Calculated properties

SrZrGeO5 (C2/c), electrons by HSE06+SOC → thermoelectric power at 300 K and a carrier density of 1e+18 cm⁻³ -409 uV/K, thermoelectric power at 300 K and a carrier density of 1e+19 cm⁻³ -218 uV/K, thermoelectric power at 300 K and a carrier density of 1e+20 cm⁻³ -72 uV/K
Mg3MoN4 (Pmn21, no. 31), holes by r2SCAN+SOC → thermoelectric power at 300 K and a carrier density of 1e+18 cm⁻³ 696 uV/K, thermoelectric power at 300 K and a carrier density of 1e+19 cm⁻³ 498 uV/K, thermoelectric power at 300 K and a carrier density of 1e+20 cm⁻³ 305 uV/K, thermoelectric power at 300 K and a carrier density of 1e+21 cm⁻³ 142 uV/K
C4H5LiO2 (C2/c), electrons by r2SCAN+SOC (remark: The electrons are so heavy that they may hop rather than move in bands, which the calculation assumes) → thermoelectric power at 300 K and a carrier density of 1e+18 cm⁻³ -752 uV/K, thermoelectric power at 300 K and a carrier density of 1e+19 cm⁻³ -553 uV/K, thermoelectric power at 300 K and a carrier density of 1e+20 cm⁻³ -355 uV/K, thermoelectric power at 300 K and a carrier density of 1e+21 cm⁻³ -156 uV/K
BaSbO(BO3) (Pnma), holes by r2SCAN+SOC → thermoelectric power at 300 K and a carrier density of 1e+18 cm⁻³ 750 uV/K, thermoelectric power at 300 K and a carrier density of 1e+19 cm⁻³ 552 uV/K, thermoelectric power at 300 K and a carrier density of 1e+20 cm⁻³ 353 uV/K, thermoelectric power at 300 K and a carrier density of 1e+21 cm⁻³ 151 uV/K
YZnAsO (P4/nmm, no. 129), n-type conduction by r2SCAN+SOC → thermoelectric power at 300 K and a carrier density of 1e+18 cm⁻³ -609 uV/K, thermoelectric power at 300 K and a carrier density of 1e+19 cm⁻³ -412 uV/K, thermoelectric power at 300 K and a carrier density of 1e+20 cm⁻³ -225 uV/K, thermoelectric power at 300 K and a carrier density of 1e+21 cm⁻³ -82 uV/K
tetragonal SrZrO3, holes by r2SCAN+SOC → thermoelectric power at 300 K and a carrier density of 1e+18 cm⁻³ 749 uV/K, thermoelectric power at 300 K and a carrier density of 1e+19 cm⁻³ 551 uV/K, thermoelectric power at 300 K and a carrier density of 1e+20 cm⁻³ 354 uV/K, thermoelectric power at 300 K and a carrier density of 1e+21 cm⁻³ 172 uV/K
CuPt2S4 (P2/m, no. 10), n-type conduction by r2SCAN+SOC (remark: The undoped crystal's own electrons and holes change the coefficient by 10 μV/K or more up to 10¹⁹ per cm³ at 600 K and up to 10²⁰ at 900 K, and the second set's often at heavier doping and lower temperature too. Those values hang on the gap, and on giving electrons and holes the same relaxation time. r2SCAN usually makes a gap too narrow. HSE06 gives these bands a gap of 0.98 eV) → thermoelectric power at 300 K and a carrier density of 1e+18 cm⁻³ -431 uV/K, thermoelectric power at 300 K and a carrier density of 1e+19 cm⁻³ -253 uV/K, thermoelectric power at 300 K and a carrier density of 1e+20 cm⁻³ -131 uV/K, thermoelectric power at 300 K and a carrier density of 1e+21 cm⁻³ -54 uV/K
KCuZrS3 (Cmcm, no. 63), n-type conduction by HSE06+SOC → thermoelectric power at 300 K and a carrier density of 1e+18 cm⁻³ -611 uV/K, thermoelectric power at 300 K and a carrier density of 1e+19 cm⁻³ -414 uV/K, thermoelectric power at 300 K and a carrier density of 1e+20 cm⁻³ -224 uV/K, thermoelectric power at 300 K and a carrier density of 1e+21 cm⁻³ -66 uV/K
Ba3SiS5 (Pnma, no. 62), holes by r2SCAN+SOC → thermoelectric power at 300 K and a carrier density of 1e+18 cm⁻³ 696 uV/K, thermoelectric power at 300 K and a carrier density of 1e+19 cm⁻³ 498 uV/K, thermoelectric power at 300 K and a carrier density of 1e+20 cm⁻³ 307 uV/K, thermoelectric power at 300 K and a carrier density of 1e+21 cm⁻³ 130 uV/K
SrLu2O4 (Pnma), electrons by HSE06+SOC → thermoelectric power at 300 K and a carrier density of 1e+18 cm⁻³ -451 uV/K, thermoelectric power at 300 K and a carrier density of 1e+19 cm⁻³ -257 uV/K, thermoelectric power at 300 K and a carrier density of 1e+20 cm⁻³ -95 uV/K, thermoelectric power at 300 K and a carrier density of 1e+21 cm⁻³ -23 uV/K
K2PdF4 (C2/m), holes by r2SCAN+SOC (remark: The holes are so heavy that they may hop rather than move in bands, which the calculation assumes) → thermoelectric power at 300 K and a carrier density of 1e+18 cm⁻³ 816 uV/K, thermoelectric power at 300 K and a carrier density of 1e+19 cm⁻³ 618 uV/K, thermoelectric power at 300 K and a carrier density of 1e+20 cm⁻³ 419 uV/K, thermoelectric power at 300 K and a carrier density of 1e+21 cm⁻³ 222 uV/K
K2O2 (Cmce, no. 64), holes by HSE06+SOC (remark: The holes are so heavy that they may hop rather than move in bands, which the calculation assumes) → thermoelectric power at 300 K and a carrier density of 1e+18 cm⁻³ 715 uV/K, thermoelectric power at 300 K and a carrier density of 1e+19 cm⁻³ 517 uV/K, thermoelectric power at 300 K and a carrier density of 1e+20 cm⁻³ 326 uV/K, thermoelectric power at 300 K and a carrier density of 1e+21 cm⁻³ 175 uV/K
C10H8AgClN2 (C2/c, no. 15), holes by r2SCAN+SOC → thermoelectric power at 300 K and a carrier density of 1e+18 cm⁻³ 708 uV/K, thermoelectric power at 300 K and a carrier density of 1e+19 cm⁻³ 510 uV/K, thermoelectric power at 300 K and a carrier density of 1e+20 cm⁻³ 311 uV/K, thermoelectric power at 300 K and a carrier density of 1e+21 cm⁻³ 109 uV/K
AuAsTeO6 (P-31c), electrons by r2SCAN+SOC (remark: The undoped crystal's own electrons and holes change the coefficient by 10 μV/K or more up to 10²⁰ per cm³ at 300 K, up to 10²⁰ at 600 K and up to 10²⁰ at 900 K, and the second set's often at heavier doping and lower temperature too. Those values, of which some even have their sign reversed, hang on the overlap, and on giving electrons and holes the same relaxation time. r2SCAN can close a real gap) → thermoelectric power at 300 K and a carrier density of 1e+18 cm⁻³ 18 uV/K, thermoelectric power at 300 K and a carrier density of 1e+19 cm⁻³ 18 uV/K, thermoelectric power at 300 K and a carrier density of 1e+20 cm⁻³ 8 uV/K
SrBi2Ta2O9 (I4/mmm, no. 139), n-type conduction by r2SCAN+SOC → thermoelectric power at 300 K and a carrier density of 1e+18 cm⁻³ -523 uV/K, thermoelectric power at 300 K and a carrier density of 1e+19 cm⁻³ -328 uV/K, thermoelectric power at 300 K and a carrier density of 1e+20 cm⁻³ -156 uV/K, thermoelectric power at 300 K and a carrier density of 1e+21 cm⁻³ -29 uV/K
CdAl4P4Se (R3m, no. 160), holes by HSE06+SOC → thermoelectric power at 300 K and a carrier density of 1e+18 cm⁻³ 458 uV/K, thermoelectric power at 300 K and a carrier density of 1e+19 cm⁻³ 263 uV/K, thermoelectric power at 300 K and a carrier density of 1e+20 cm⁻³ 91 uV/K, thermoelectric power at 300 K and a carrier density of 1e+21 cm⁻³ 44 uV/K
BiWSbO6 (C2, no. 5), holes by r2SCAN+SOC → thermoelectric power at 300 K and a carrier density of 1e+18 cm⁻³ 658 uV/K, thermoelectric power at 300 K and a carrier density of 1e+19 cm⁻³ 460 uV/K, thermoelectric power at 300 K and a carrier density of 1e+20 cm⁻³ 265 uV/K, thermoelectric power at 300 K and a carrier density of 1e+21 cm⁻³ 86 uV/K
Ba2Ca2Sb2O (I4/mmm, no. 139), holes by r2SCAN+SOC (remark: The undoped crystal's own electrons and holes change the coefficient by 10 μV/K or more up to 10¹⁸ per cm³ at 600 K and up to 10¹⁹ at 900 K, and the second set's often at heavier doping and lower temperature too. Those values hang on the gap, and on giving electrons and holes the same relaxation time. r2SCAN usually makes a gap too narrow. HSE06 gives these bands a gap of 0.72 eV) → thermoelectric power at 300 K and a carrier density of 1e+18 cm⁻³ 361 uV/K, thermoelectric power at 300 K and a carrier density of 1e+19 cm⁻³ 179 uV/K, thermoelectric power at 300 K and a carrier density of 1e+20 cm⁻³ 54 uV/K, thermoelectric power at 300 K and a carrier density of 1e+21 cm⁻³ 21 uV/K
Ca2Hf7O16 (R-3, no. 148), holes by HSE06+SOC → thermoelectric power at 300 K and a carrier density of 1e+18 cm⁻³ 668 uV/K, thermoelectric power at 300 K and a carrier density of 1e+19 cm⁻³ 470 uV/K, thermoelectric power at 300 K and a carrier density of 1e+20 cm⁻³ 273 uV/K, thermoelectric power at 300 K and a carrier density of 1e+21 cm⁻³ 86 uV/K
Zn2SnGeN4 (Pmn21), electrons by HSE06+SOC → thermoelectric power at 300 K and a carrier density of 1e+18 cm⁻³ -271 uV/K, thermoelectric power at 300 K and a carrier density of 1e+19 cm⁻³ -105 uV/K, thermoelectric power at 300 K and a carrier density of 1e+20 cm⁻³ -28 uV/K
Ag3AsS3 (R3c, no. 161), n-type conduction by HSE06+SOC → thermoelectric power at 300 K and a carrier density of 1e+18 cm⁻³ -507 uV/K, thermoelectric power at 300 K and a carrier density of 1e+19 cm⁻³ -313 uV/K, thermoelectric power at 300 K and a carrier density of 1e+20 cm⁻³ -147 uV/K, thermoelectric power at 300 K and a carrier density of 1e+21 cm⁻³ -48 uV/K
K3Nb3O6(BO3)2 (P31m), holes by r2SCAN+SOC (remark: The holes are so heavy that they may hop rather than move in bands, which the calculation assumes) → thermoelectric power at 300 K and a carrier density of 1e+18 cm⁻³ 791 uV/K, thermoelectric power at 300 K and a carrier density of 1e+19 cm⁻³ 593 uV/K, thermoelectric power at 300 K and a carrier density of 1e+20 cm⁻³ 396 uV/K, thermoelectric power at 300 K and a carrier density of 1e+21 cm⁻³ 210 uV/K
PbCN2 (Pnma, no. 62), holes by HSE06+SOC → thermoelectric power at 300 K and a carrier density of 1e+18 cm⁻³ 674 uV/K, thermoelectric power at 300 K and a carrier density of 1e+19 cm⁻³ 476 uV/K, thermoelectric power at 300 K and a carrier density of 1e+20 cm⁻³ 280 uV/K, thermoelectric power at 300 K and a carrier density of 1e+21 cm⁻³ 101 uV/K
ordered Sr0.5Ca1.5Si (Pmc21, no. 26), n-type conduction by HSE06+SOC → thermoelectric power at 300 K and a carrier density of 1e+18 cm⁻³ -358 uV/K, thermoelectric power at 300 K and a carrier density of 1e+19 cm⁻³ -174 uV/K, thermoelectric power at 300 K and a carrier density of 1e+20 cm⁻³ -63 uV/K, thermoelectric power at 300 K and a carrier density of 1e+21 cm⁻³ -40 uV/K
HfZr2Se6 (P-3m1), holes by HSE06+SOC → thermoelectric power at 300 K and a carrier density of 1e+18 cm⁻³ 474 uV/K, thermoelectric power at 300 K and a carrier density of 1e+19 cm⁻³ 280 uV/K, thermoelectric power at 300 K and a carrier density of 1e+20 cm⁻³ 116 uV/K
SrAg2GeSe4 (I222, no. 23), n-type conduction by HSE06+SOC → thermoelectric power at 300 K and a carrier density of 1e+18 cm⁻³ -375 uV/K, thermoelectric power at 300 K and a carrier density of 1e+19 cm⁻³ -197 uV/K, thermoelectric power at 300 K and a carrier density of 1e+20 cm⁻³ -69 uV/K, thermoelectric power at 300 K and a carrier density of 1e+21 cm⁻³ -46 uV/K
Ba(N3)2 (P21/m), electrons by HSE06+SOC → thermoelectric power at 300 K and a carrier density of 1e+18 cm⁻³ -547 uV/K, thermoelectric power at 300 K and a carrier density of 1e+19 cm⁻³ -350 uV/K, thermoelectric power at 300 K and a carrier density of 1e+20 cm⁻³ -164 uV/K, thermoelectric power at 300 K and a carrier density of 1e+21 cm⁻³ -31 uV/K
BaLa2Ti3O10 (Cmcm), holes by HSE06+SOC → thermoelectric power at 300 K and a carrier density of 1e+18 cm⁻³ 688 uV/K, thermoelectric power at 300 K and a carrier density of 1e+19 cm⁻³ 490 uV/K, thermoelectric power at 300 K and a carrier density of 1e+20 cm⁻³ 295 uV/K, thermoelectric power at 300 K and a carrier density of 1e+21 cm⁻³ 126 uV/K
Sr3SbBO3 (P63/mmc, no. 194), holes by r2SCAN+SOC → thermoelectric power at 300 K and a carrier density of 1e+18 cm⁻³ 584 uV/K, thermoelectric power at 300 K and a carrier density of 1e+19 cm⁻³ 390 uV/K, thermoelectric power at 300 K and a carrier density of 1e+20 cm⁻³ 223 uV/K, thermoelectric power at 300 K and a carrier density of 1e+21 cm⁻³ 123 uV/K
BaTe3O8 (C2/c), holes by r2SCAN+SOC → thermoelectric power at 300 K and a carrier density of 1e+18 cm⁻³ 673 uV/K, thermoelectric power at 300 K and a carrier density of 1e+19 cm⁻³ 475 uV/K, thermoelectric power at 300 K and a carrier density of 1e+20 cm⁻³ 281 uV/K, thermoelectric power at 300 K and a carrier density of 1e+21 cm⁻³ 108 uV/K
GeTe2 (I-42d), electrons by r2SCAN+SOC (remark: The undoped crystal's own electrons and holes change the coefficient by 10 μV/K or more up to 10¹⁹ per cm³ at 600 K and up to 10¹⁹ at 900 K, and the second set's often at heavier doping and lower temperature too. Those values hang on the gap, and on giving electrons and holes the same relaxation time. r2SCAN usually makes a gap too narrow. HSE06 gives these bands a gap of 0.61 eV) → thermoelectric power at 300 K and a carrier density of 1e+18 cm⁻³ -432 uV/K, thermoelectric power at 300 K and a carrier density of 1e+19 cm⁻³ -246 uV/K, thermoelectric power at 300 K and a carrier density of 1e+20 cm⁻³ -87 uV/K, thermoelectric power at 300 K and a carrier density of 1e+21 cm⁻³ -23 uV/K